DFT results

r²SCAN+rVV10 shifted to the HSE06 gap run on C₁₂H₁₀N₂NiO₄ [C2/c, no. 15] finished: refractive index at long wavelengths = 1.65, electronic permittivity = 2.73, refractive index at 589 nm = 1.68, birefringence at long wavelengths = 0.111, birefringence at 589 nm = 0.117, Abbe number = 31
r²SCAN+rVV10 shifted to the HSE06 gap run on Ca₃As₂ (calcium arsenide) [R-3c, no. 167] finished: refractive index at long wavelengths = 2.65, electronic permittivity = 7.02, refractive index at 589 nm = 3.25, birefringence at long wavelengths = 0.100, birefringence at 589 nm = 0.293, onset of direct absorption at 1 per μm = 1.96 eV
r²SCAN+rVV10 shifted to the HSE06 gap run on RbLi₂ScCl₆ (rubidium lithium scandium chloride) [R-3, no. 148] finished: refractive index at long wavelengths = 1.64, electronic permittivity = 2.68, refractive index at 589 nm = 1.66, birefringence at long wavelengths = 0.009, birefringence at 589 nm = 0.010, Abbe number = 39
r²SCAN+rVV10 shifted to the HSE06 gap run on SrMgTe₂ (strontium magnesium telluride) [R-3m, no. 166] finished: refractive index at long wavelengths = 2.57, electronic permittivity = 6.60, refractive index at 589 nm = 2.79, birefringence at long wavelengths = 0.025, birefringence at 589 nm = 0.044, onset of direct absorption at 1 per μm = 3.04 eV